## lanthanum oxyselenide (La2O2Se) in P-3m1, Se self-interstitial (Se_{i}), in the growth that favours it most
r2SCAN with HSE06 band edges results
formation energy (charge +2, Fermi level at VBM): 2.28 eV
formation energy (charge 0, Fermi level at VBM): 3.75 eV
formation energy (charge -1, Fermi level at VBM): 5.12 eV
formation energy (charge -2, Fermi level at VBM): 6.48 eV

## SrB2S4 in P2_1/c, S-on-B antisite defect (S_{B}), site 4e at 0.27 0.73 0.82, in the growth that favours it most
r2SCAN with HSE06 band edges results
remark: further charges may be stable
formation energy (charge -3, Fermi level at VBM): 8.58 eV